crystal; space group; theory; result
Sr3CuFe2O9; P-3m1; r²SCAN+U; "NN Fe–O separation 1.88 Å; NN Cu–O separation 1.94 Å; NN Sr–O separation 2.70 Å"
Sc4Ir3Pt; R-3m; DFT (r2SCAN); "NN Sc–Ir separation 2.77 Å; NN Sc–Pt separation 2.81 Å"
SrLuCuTe3; Cmcm; r²SCAN+rVV10; "NN Cu–Te separation 2.62 Å; NN Lu–Te separation 3.00 Å; NN Sr–Te separation 3.33 Å"
Zr5Cu4Al; P4/mmm; DFT (r2SCAN); "NN Zr–Cu separation 2.78 Å; NN Zr–Al separation 2.97 Å"
WFe3; P4/mmm; DFT (r2SCAN); "distance between nearest iron atoms 2.48 Å; NN W–Fe separation 2.59 Å"
ScNbB3; Cmcm; DFT (r2SCAN); "distance between nearest boron atoms 1.80 Å; NN Nb–B separation 2.43 Å; NN Sc–B separation 2.49 Å"
CuMg31O32; P4/mmm; r²SCAN+U; "NN Cu–O separation 2.03 Å; NN Mg–O separation 2.05 Å"
BaAlSi4O3N5; Cmc21; DFT (r2SCAN); "NN Si–O separation 1.61 Å; NN Si–N separation 1.64 Å; NN Al–O separation 1.75 Å; NN Ba–O separation 2.86 Å"
W3CoB4; Pmm2; DFT (r2SCAN); "distance between nearest boron atoms 1.82 Å; NN Co–B separation 2.11 Å; NN W–B separation 2.22 Å"
SrAuGa3; Cmcm; DFT (r2SCAN); "NN Au–Ga separation 2.57 Å; distance between nearest gallium atoms 2.63 Å; NN Sr–Ga separation 3.32 Å"
Y2Fe2B2C; C2/m; DFT (r2SCAN); "NN Fe–C separation 1.78 Å; NN Fe–B separation 1.98 Å; NN Y–C separation 2.47 Å"
Sr2AuZn4Si3; P-4m2; DFT (r2SCAN); "NN Zn–Si separation 2.46 Å; NN Au–Zn separation 2.59 Å; NN Sr–Si separation 3.25 Å"
DyCd2SbO6; R3; DFT (r2SCAN); "NN Sb–O separation 1.99 Å; NN Cd–O separation 2.21 Å; NN Dy–O separation 2.21 Å"
Ho2Ge2O7 pyrogermanate; -; DFT (r2SCAN); "NN Ge–O separation 1.74 Å; NN Ho–O separation 2.21 Å"
K4ZnAs2; R-3m; r²SCAN+rVV10; "NN Zn–As separation 2.28 Å; NN K–As separation 3.29 Å"
La2MgPd3As4; P-4m2; DFT (r2SCAN); "NN Pd–As separation 2.51 Å; NN Mg–As separation 2.67 Å; NN La–As separation 3.31 Å"
K2Zn4Mn2Si4O15; Imm2; r²SCAN+U; "NN Si–O separation 1.59 Å; NN Zn–O separation 1.89 Å; NN Mn–O separation 1.99 Å; NN K–O separation 2.65 Å"
Ru2Si; I4/mmm; DFT (r2SCAN); NN Ru–Si separation 2.46 Å
Pd2B; Pnnm; DFT (r2SCAN); NN Pd–B separation 2.11 Å
TaV5C3; C2/m; DFT (r2SCAN); "NN V–C separation 1.98 Å; NN Ta–C separation 2.07 Å"
BaAuSi; P-6m2; DFT (r2SCAN); "NN Au–Si separation 2.50 Å; NN Ba–Au separation 3.54 Å"
Rb3AlF6; C2/m; DFT (r2SCAN); "NN Al–F separation 1.82 Å; NN Rb–F separation 2.67 Å"
K2MgHgI6; P1; r²SCAN+rVV10; "NN Mg–I separation 2.67 Å; NN Hg–I separation 2.71 Å; NN K–I separation 3.46 Å"
ScNi3; Pm-3m; DFT (r2SCAN); NN Sc–Ni separation 2.60 Å